Simulation summary

alpha-TiNBr (Pmmn), at 600 K / r2SCAN+rVV10 / lattice thermal conductivity along the a axis within a single 100 nm grain: 6.0 W m-1 K-1 / lattice thermal conductivity along the b axis within a single 100 nm grain: 4.7 W m-1 K-1 / c-axis κph within one 100 nm crystallite: 0.43 W m-1 K-1
PtSO4 (P42/m), at 600 K / r²SCAN / lattice thermal conductivity along the a axis within a single 100 nm grain: 5.6 W m-1 K-1 / lattice thermal conductivity along the b axis within a single 100 nm grain: 5.6 W m-1 K-1 / c-axis κph within one 100 nm crystallite: 6.8 W m-1 K-1
SrHfTe3 (C2/m), temp. 300 K / r2SCAN+rVV10 / lattice thermal conductivity along the a axis within a single 100 nm grain: 1.6 W m-1 K-1 / lattice thermal conductivity along the b axis within a single 100 nm grain: 1.3 W m-1 K-1 / c-axis κph within one 100 nm crystallite: 0.99 W m-1 K-1
EuPS3 (P21/c), temp. 300 K / r²SCAN / lattice thermal conductivity along the a axis within a single 100 nm grain: 0.89 W m-1 K-1 / lattice thermal conductivity along the b axis within a single 100 nm grain: 1.0 W m-1 K-1 / c-axis κph within one 100 nm crystallite: 1.1 W m-1 K-1
Cu2ZnSiTe3S (Cm), temp. 300 K / r²SCAN / lattice thermal conductivity along the a axis within a single 100 nm grain: 3.1 W m-1 K-1 / lattice thermal conductivity along the b axis within a single 100 nm grain: 3.0 W m-1 K-1 / c-axis κph within one 100 nm crystallite: 2.7 W m-1 K-1
DyZnPO (R-3m), at 300 K / r²SCAN / lattice thermal conductivity along the a axis within a single 100 nm grain: 5.6 W m-1 K-1 / lattice thermal conductivity along the b axis within a single 100 nm grain: 5.6 W m-1 K-1 / c-axis κph within one 100 nm crystallite: 2.5 W m-1 K-1
MgGeN2 (magnesium germanium nitride) (I-42d), temp. 300 K / r²SCAN / lattice thermal conductivity along the a axis within a single 100 nm grain: 25 W m-1 K-1 / lattice thermal conductivity along the b axis within a single 100 nm grain: 25 W m-1 K-1 / c-axis κph within one 100 nm crystallite: 29 W m-1 K-1
BaSrMgSbAs (Cmc21), temp. 600 K / r2SCAN+rVV10 / lattice thermal conductivity along the a axis within a single 100 nm grain: 1.1 W m-1 K-1 / lattice thermal conductivity along the b axis within a single 100 nm grain: 0.56 W m-1 K-1 / c-axis κph within one 100 nm crystallite: 0.92 W m-1 K-1
In2SiTe (I-42d), at 600 K / r2SCAN+rVV10 / lattice thermal conductivity along the a axis within a single 100 nm grain: 1.8 W m-1 K-1 / lattice thermal conductivity along the b axis within a single 100 nm grain: 1.8 W m-1 K-1 / c-axis κph within one 100 nm crystallite: 1.4 W m-1 K-1
ZnCrTiS4 (Imma), temp. 600 K / r²SCAN / lattice thermal conductivity along the a axis within a single 100 nm grain: 3.0 W m-1 K-1 / lattice thermal conductivity along the b axis within a single 100 nm grain: 3.4 W m-1 K-1 / c-axis κph within one 100 nm crystallite: 3.0 W m-1 K-1
YAg2InO4 (P-3m1), temp. 600 K / r²SCAN / lattice thermal conductivity along the a axis within a single 100 nm grain: 3.8 W m-1 K-1 / lattice thermal conductivity along the b axis within a single 100 nm grain: 3.8 W m-1 K-1 / c-axis κph within one 100 nm crystallite: 4.8 W m-1 K-1
Sr2SnO2Se2 (C2/m), temp. 600 K / r²SCAN / lattice thermal conductivity along the a axis within a single 100 nm grain: 1.6 W m-1 K-1 / lattice thermal conductivity along the b axis within a single 100 nm grain: 1.9 W m-1 K-1 / c-axis κph within one 100 nm crystallite: 1.1 W m-1 K-1
Hf2N2S (P63/mmc), temp. 600 K / r²SCAN / lattice thermal conductivity along the a axis within a single 100 nm grain: 7.8 W m-1 K-1 / lattice thermal conductivity along the b axis within a single 100 nm grain: 7.8 W m-1 K-1 / c-axis κph within one 100 nm crystallite: 3.1 W m-1 K-1
K3BiO4 (P-1), temp. 300 K / r²SCAN / lattice thermal conductivity along the a axis within a single 100 nm grain: 0.99 W m-1 K-1 / lattice thermal conductivity along the b axis within a single 100 nm grain: 1.0 W m-1 K-1 / c-axis κph within one 100 nm crystallite: 0.90 W m-1 K-1
NiTi2O2(PO4)2 (P21/c), at 300 K / r2SCAN+U / lattice thermal conductivity along the a axis within a single 100 nm grain: 4.4 W m-1 K-1 / lattice thermal conductivity along the b axis within a single 100 nm grain: 4.0 W m-1 K-1 / c-axis κph within one 100 nm crystallite: 4.0 W m-1 K-1
Ba3TeSe2 (P-3m1), at 600 K / r2SCAN+rVV10 / lattice thermal conductivity along the a axis within a single 100 nm grain: 1.9 W m-1 K-1 / lattice thermal conductivity along the b axis within a single 100 nm grain: 1.9 W m-1 K-1 / c-axis κph within one 100 nm crystallite: 2.0 W m-1 K-1
Ag6TaNbS8 (P-4m2), temp. 300 K / r2SCAN+rVV10 / lattice thermal conductivity along the a axis within a single 100 nm grain: 0.99 W m-1 K-1 / lattice thermal conductivity along the b axis within a single 100 nm grain: 0.99 W m-1 K-1 / c-axis κph within one 100 nm crystallite: 1.0 W m-1 K-1
Sr6NiRu2O12 (C2/m), temp. 300 K / r2SCAN+U / lattice thermal conductivity along the a axis within a single 100 nm grain: 2.4 W m-1 K-1 / lattice thermal conductivity along the b axis within a single 100 nm grain: 2.9 W m-1 K-1 / c-axis κph within one 100 nm crystallite: 2.4 W m-1 K-1
Ba2WMoO8 (I-4), temp. 300 K / r²SCAN / lattice thermal conductivity along the a axis within a single 100 nm grain: 1.8 W m-1 K-1 / lattice thermal conductivity along the b axis within a single 100 nm grain: 1.8 W m-1 K-1 / c-axis κph within one 100 nm crystallite: 1.6 W m-1 K-1
MgV2O2F6 (P1), temp. 300 K / r2SCAN+U / lattice thermal conductivity along the a axis within a single 100 nm grain: 3.1 W m-1 K-1 / lattice thermal conductivity along the b axis within a single 100 nm grain: 3.2 W m-1 K-1 / c-axis κph within one 100 nm crystallite: 1.9 W m-1 K-1
FrNiAlF6 (Imma), temp. 300 K / r2SCAN+U / lattice thermal conductivity along the a axis within a single 100 nm grain: 2.5 W m-1 K-1 / lattice thermal conductivity along the b axis within a single 100 nm grain: 1.7 W m-1 K-1 / c-axis κph within one 100 nm crystallite: 1.5 W m-1 K-1
Sr2BN2F (Pnma), temp. 300 K / r²SCAN / lattice thermal conductivity along the a axis within a single 100 nm grain: 2.0 W m-1 K-1 / lattice thermal conductivity along the b axis within a single 100 nm grain: 3.5 W m-1 K-1 / c-axis κph within one 100 nm crystallite: 1.5 W m-1 K-1
CaY2S4 (Pnma), at 300 K / r²SCAN / lattice thermal conductivity along the a axis within a single 100 nm grain: 1.8 W m-1 K-1 / lattice thermal conductivity along the b axis within a single 100 nm grain: 4.0 W m-1 K-1 / c-axis κph within one 100 nm crystallite: 1.7 W m-1 K-1
Mn2PtS6 (C2/m), temp. 300 K / r2SCAN+rVV10 / lattice thermal conductivity along the a axis within a single 100 nm grain: 6.4 W m-1 K-1 / lattice thermal conductivity along the b axis within a single 100 nm grain: 32 W m-1 K-1 / c-axis κph within one 100 nm crystallite: 5.0 W m-1 K-1
groutite (manganese oxyhydroxide), temp. 300 K / r2SCAN+U / lattice thermal conductivity along the a axis within a single 100 nm grain: 4.1 W m-1 K-1 / lattice thermal conductivity along the b axis within a single 100 nm grain: 30 W m-1 K-1 / c-axis κph within one 100 nm crystallite: 6.2 W m-1 K-1
SnGeO4 (I41md), temp. 300 K / r²SCAN / lattice thermal conductivity along the a axis within a single 100 nm grain: 8.6 W m-1 K-1 / lattice thermal conductivity along the b axis within a single 100 nm grain: 8.6 W m-1 K-1 / c-axis κph within one 100 nm crystallite: 13 W m-1 K-1
RaAc2PtO5 (P4/mbm), temp. 600 K / r²SCAN / lattice thermal conductivity along the a axis within a single 100 nm grain: 1.4 W m-1 K-1 / lattice thermal conductivity along the b axis within a single 100 nm grain: 1.4 W m-1 K-1 / c-axis κph within one 100 nm crystallite: 1.4 W m-1 K-1
Bi2FeTiO6 (P1), at 300 K / r2SCAN+U / lattice thermal conductivity along the a axis within a single 100 nm grain: 2.1 W m-1 K-1 / lattice thermal conductivity along the b axis within a single 100 nm grain: 1.9 W m-1 K-1 / c-axis κph within one 100 nm crystallite: 1.8 W m-1 K-1
high-pressure orthorhombic iron tetraphosphide, temp. 600 K / r²SCAN / lattice thermal conductivity along the a axis within a single 100 nm grain: 13 W m-1 K-1 / lattice thermal conductivity along the b axis within a single 100 nm grain: 11 W m-1 K-1 / c-axis κph within one 100 nm crystallite: 10 W m-1 K-1
Li2CaHfF8 (I-4), temp. 300 K / r²SCAN / lattice thermal conductivity along the a axis within a single 100 nm grain: 2.8 W m-1 K-1 / lattice thermal conductivity along the b axis within a single 100 nm grain: 2.8 W m-1 K-1 / c-axis κph within one 100 nm crystallite: 2.9 W m-1 K-1
Ce3AlVS7 (P63), temp. 300 K / r²SCAN / lattice thermal conductivity along the a axis within a single 100 nm grain: 1.1 W m-1 K-1 / lattice thermal conductivity along the b axis within a single 100 nm grain: 1.1 W m-1 K-1 / c-axis κph within one 100 nm crystallite: 2.0 W m-1 K-1
Cr2P4O13 (chromium(III) tetraphosphate) (P21/c), temp. 600 K / r2SCAN+U / lattice thermal conductivity along the a axis within a single 100 nm grain: 1.6 W m-1 K-1 / lattice thermal conductivity along the b axis within a single 100 nm grain: 1.8 W m-1 K-1 / c-axis κph within one 100 nm crystallite: 1.7 W m-1 K-1